| Crystal | Space group | System | Method | Remark | Result |
|---|---|---|---|---|---|
| ZrNiSi4 | R-3m | - | PET-OMat-S (machine-learned potential) | - | polycrystalline shear modulus in the Voigt-Reuss-Hill approximation 63.01 GPa; Young's modulus E in the Hill approximation 161.2 GPa; elastic stiffness coefficient c11 193.9 GPa; elastic stiffness coefficient c12 97.11 GPa; elastic stiffness coefficient c13 63.17 GPa; elastic stiffness coefficient c33 259.4 GPa |
| zinc-blende InSb | - | holes | HSE06 + spin-orbit coupling | - | thermoelectric power (TEP) at 300 K with doping of 1e+18 per cubic centimetre 342 uV/K; thermoelectric power (TEP) at 300 K with doping of 1e+19 per cubic centimetre 203 uV/K; thermoelectric power (TEP) at 300 K with doping of 1e+20 per cubic centimetre 68 uV/K |
| MoCa2O4 | Pbca, orthorhombic | - | r²SCAN+U | - | calculated min. direct gap 1.60 eV |
| C40 CrSi2 | P6222 | Y substituting for Cr, 11.1% Y | TASK | doubtful | calculated energy separation between the highest filled and lowest empty states 0.000 eV |